Simulation summary

1. AgVP2Se6 (P1), (001) facet, top layer Se, then 2 Se, from the bulk band edges: hybrid DFT (HSE06) surface ionization energy 5.98 eV